Computed values

Within PET-MAD-S 1.6 (machine-learned potential), Ti2ZrVGe2 in P-4m2 is found to have a unit cell volume (Z = 1) of 101.0 Å³. Within DFT (LDA), Sc3Ir2In in P4/mmm is found to have a volume of the conventional unit cell (Z = 1) of 106.1 Å³.